With HSE, we obtain for a Nb substitutional on Si in amorphous O-Si (33.3 at.% Si, balance O) (remark: this method missed its lab check; a learned potential made the glass; HSE06 spreads holes too much in silica) a standard deviation over sites of the vertical level above valence band (charge +1 to 0) of 0.17 eV, a standard deviation over sites of the vertical level above valence band (charge 0 to +1) of 0.23 eV and a standard deviation over sites of the vertical level above valence band (charge -1 to 0) of 1.47 eV.

With HSE, we obtain for a vacant Sr site in amorphous O-Sr-Ti (20 at.% Sr and 20 at.% Ti, balance O) (remark: this method missed its lab check; a learned potential made the glass; only 2 of 6 sites gave a value) a standard deviation over sites of the vertical level above valence band (charge -2 to -1) of 0.17 eV.

Calculations on Si on Al's site in amorphous Al2O3 with HSE (remark: this method missed its lab check; a learned potential made the glass) yield a standard deviation over sites of the vertical level above valence band (charge 0 to +1) of 0.42 eV and a standard deviation over sites of the vertical level above valence band (charge -1 to 0) of 0.64 eV.

With HSE, we obtain for Cl at an interstitial site in amorphous Si₃N₄ (remark: this method missed its lab check in oxides; a learned potential made the glass; only 2 of 6 sites gave a value) a standard deviation over sites of the vertical level above valence band (charge +1 to 0) of 0.31 eV.

Calculations on a Zr substitutional on Si in amorphous Si-N-O (40 at.% N and 20 at.% O, balance Si) with HSE (remark: this method missed its lab check in oxides; a learned potential made the glass) yield a standard deviation over sites of the vertical level above valence band (charge -1 to 0) of 0.65 eV.

Calculations on interstitial Cu in amorphous Zr2Al2O7 with HSE (remark: this method missed its lab check; a learned potential made the glass) yield a standard deviation over sites of the vertical level above valence band (charge +3 to +2) of 0.35 eV, a standard deviation over sites of the vertical level above valence band (charge +2 to +1) of 0.41 eV, a standard deviation over sites of the vertical level above valence band (charge +1 to +2) of 0.40 eV and a standard deviation over sites of the vertical level above valence band (charge -1 to 0) of 0.68 eV.

Calculations on As on Hf's site in amorphous HfSiO4 with HSE (remark: this method missed its lab check; a learned potential made the glass) yield a standard deviation over sites of the vertical level above valence band (charge +1 to 0) of 0.42 eV, a standard deviation over sites of the vertical level above valence band (charge 0 to +1) of 0.70 eV, a standard deviation over sites of the vertical level above valence band (charge 0 to -1) of 0.61 eV and a standard deviation over sites of the vertical level above valence band (charge -1 to 0) of 0.27 eV.

With HSE, we obtain for an O self-interstitial in amorphous O-Ga (40 at.% Ga, balance O) (remark: this method missed its lab check; a learned potential made the glass; often inside a band) a standard deviation over sites of the vertical level above valence band (charge -1 to -2) of 0.18 eV.

Calculations on a C substitutional on O in amorphous O-La-Al (20 at.% La and 20 at.% Al, balance O) with HSE (remark: this method missed its lab check; a learned potential made the glass) yield a standard deviation over sites of the vertical level above valence band (charge -2 to -1) of 0.16 eV.

With HSE, we obtain for interstitial B in amorphous MgAl2O4 (remark: this method missed its lab check; a learned potential made the glass) a standard deviation over sites of the vertical level above valence band (charge +2 to +3) of 0.50 eV and a standard deviation over sites of the vertical level above valence band (charge +1 to +2) of 0.50 eV.

Calculations on N at an interstitial site in amorphous O-Ta (28.6 at.% Ta, balance O) with HSE (remark: this method missed its lab check; a learned potential made the glass) yield a standard deviation over sites of the vertical level above valence band (charge +1 to 0) of 0.32 eV, a standard deviation over sites of the vertical level above valence band (charge 0 to +1) of 0.28 eV, a standard deviation over sites of the vertical level above valence band (charge 0 to -1) of 0.17 eV, a standard deviation over sites of the vertical level above valence band (charge -1 to 0) of 0.42 eV, a standard deviation over sites of the vertical level above valence band (charge -2 to -1) of 0.23 eV and a standard deviation over sites of the vertical level above valence band (charge -2 to -3) of 0.31 eV.

With HSE, we obtain for interstitial Br in amorphous ZrO2 (remark: this method missed its lab check; a learned potential made the glass; only 3 of 6 sites gave a value) a standard deviation over sites of the vertical level above valence band (charge +1 to 0) of 0.20 eV.

With HSE, we obtain for an Ir substitutional on La in amorphous O-La (40 at.% La, balance O) (remark: this method missed its lab check; a learned potential made the glass) a standard deviation over sites of the vertical level above valence band (charge +2 to +1) of 0.20 eV, a standard deviation over sites of the vertical level above valence band (charge +1 to +2) of 0.15 eV, a standard deviation over sites of the vertical level above valence band (charge +1 to 0) of 0.25 eV, a standard deviation over sites of the vertical level above valence band (charge 0 to +1) of 0.39 eV, a standard deviation over sites of the vertical level above valence band (charge -1 to 0) of 0.25 eV and a standard deviation over sites of the vertical level above valence band (charge -1 to -2) of 0.23 eV.

Calculations on an In substitutional on Al in amorphous O-Al-Si (25 at.% Al and 12.5 at.% Si, balance O) with HSE (remark: this method missed its lab check; a learned potential made the glass; HSE06 spreads holes too much in silica; only 3 of 6 sites gave a value) yield a standard deviation over sites of the vertical level above valence band (charge 0 to -1) of 0.41 eV.

Calculations on a Mn substitutional on Ge in amorphous O-Ge (33.3 at.% Ge, balance O) with HSE (remark: this method missed its lab check; a learned potential made the glass; only 2 of 6 sites gave a value) yield a standard deviation over sites of the vertical level above valence band (charge -1 to -2) of 0.09 eV.

With HSE, we obtain for Cu at an interstitial site in amorphous O-Y (40 at.% Y, balance O) (remark: this method missed its lab check; a learned potential made the glass; only 2 of 5 sites gave a value) a standard deviation over sites of the vertical level above valence band (charge +2 to +3) of 0.06 eV.